Computed values

We ran r²SCAN on Y2RhAuIn4 (Amm2) and found that its Y 4d orbital occupancy per atom is 2.0, its E_F-referenced center of mass of the occupied Y 4d partial DOS is -2.27 eV, its Rh 4d orbital occupancy per atom is 8.4, its E_F-referenced center of mass of the occupied Rh 4d partial DOS is -2.20 eV, its Au 5d orbital occupancy per atom is 9.5 and its E_F-referenced center of mass of the occupied Au 5d partial DOS is -5.33 eV.
We ran HSE06 on InGaAl2N3As (Pm) and found that its calculated band-gap energy is 0.0 eV.
We ran BEEF-vdW on PdAuAg(100) (C2) (6.9 Å thick layer) and found that its electron work function is 5.2 eV.
We ran r2SCAN+rVV10 with HSE06 band edges on Se on Mo's site in 3R-MoSeS (R3m) and found that its charge-state transition level (0/-) referenced to the VBM is 0.59 eV, its charge-state transition level (0/-) under the CBM is 0.79 eV, its charge-state transition level (-/2-) referenced to the VBM is 1.11 eV and its charge-state transition level (-/2-) under the CBM is 0.26 eV.